Simulation summary

Fr2PaOCl5 (I4mm) was studied in hybrid DFT (HSE06), where its theoretical Eg^dir equals 5.25 eV, its theoretical band gap including spin-orbit coupling equals 4.95 eV and its theoretical minimum vertical band gap in the presence of SOC equals 4.97 eV. Within hybrid DFT (HSE06), Mn2Nb3VO12 (#7) is found to have a theoretical Eg^dir of 2.39 eV. TlZrTaO6 (#102) was studied in r2SCAN shifted to the HSE06 gap, where its ordinary index no at 589 nm (E ⊥ c) equals 2.23 and its RI at 589 nm (along c) equals 2.30. Within DFT (r2SCAN), Sc2MgIr4In (#123) is found to have a Re(ε) at 633 nm of -9.5 and an imaginary part of the dielectric function at 633 nm of 20. MgVSi2O6 (C2/c) (double counting: following, bands: r2scan, kelvin: 600) was studied in r2SCAN+DMFT at 600 K, where its magnetic-ion share of the DMFT DOS at the gap edge where that share is smaller (0 if gapless or if a wide band sets the gap) equals 0.00 %. Within r2SCAN+U, Mg4NiO5 (I4/mmm) is found to have a theoretical Eg^dir of 4.13 eV. Within r2SCAN+DMFT at 600 K with a fixed double counting, MnGaGe (#129) is found to have a visible light transmittance of a 10 nm metal film (DMFT) of 18 %, an energy gap of the paramagnetic phase in the DMFT optical-response calculation of 0.0 eV, a conductivity spectral weight from 0 to 0.5 eV in DMFT, normalised to its band-theory value of 101 %, a DMFT absorption coefficient at 5000 nm of 18.5 per μm, a DMFT reflectance at 5000 nm of 76 % and a DMFT solar absorptance of a flat surface of 45.9 %. Cu5SnO4(BO3)2 (#14) was studied in r2SCAN+U, where its number of 2p electrons per boron atom in filled states equals 1.0, its occupied B 2p band centre relative to the VBM equals -5.25 eV, its number of 2p electrons per oxygen atom in filled states equals 5.1 and its occupied O 2p band centre relative to the VBM equals -3.54 eV.